First-principles data

| Formula | Theory | Interfacial distance [Å] |
|---|---|---|
| Ta(110) on Ta-ended TaN(10−12) (tungsten carbide structure) | r2SCAN+rVV10 | 2.14 |
| Ti(0001) on SrHfO3(001) (orthorhombic perovskite structure) | r2SCAN+rVV10 | 1.16 |
| film of CuZn(110) on MgO(110) | r2SCAN+rVV10 | 2.23 |
| Ti(0001) on Ta-ended TaN(0001) (ε-TaN structure) | r2SCAN+rVV10 | 2.21 |
| film of V(110) on ZrO2-terminated BaZrO3(001) | r2SCAN+rVV10 | 1.29 |
| film of Cu(001) on Ca-terminated CaSnO3(010) | r2SCAN+rVV10 | 2.21 |
| film of Pd(111) on Nb2O5(110) | r2SCAN+rVV10 | 2.00 |
| film of Rh(001) on LiCl(001) | r2SCAN+rVV10 | 2.55 |
| film of Ir(111) on tetragonal zirconia-structured HfO2(001) | r2SCAN+rVV10 | 2.01 |
| Co(0001) on LiF(110) (rock salt structure) | r2SCAN+rVV10 | 2.43 |
| Pt(001) on ZrO2(−111) (baddeleyite structure) | r2SCAN+rVV10 | 1.57 |
| Cu(111) on CdF2(111) (fluorite structure) | r2SCAN+rVV10 | 2.15 |